Nb2FeNi9 [#123] was studied in DFT (r2SCAN), where its net moment equals 4.84 μB/formula unit.
Within DFT (r2SCAN), BaBeO2 [#122] is found to have a net moment of 0.00 μB/formula unit.
YCo2Au2As2 [#6] was studied in DFT (PBEsol), where its net moment equals 0.16 μB/formula unit.
Ba4Ni3O9 [#150] was studied in r²SCANh (remark: the magnetic order is undecided), where its net moment equals 2.00 μB/formula unit.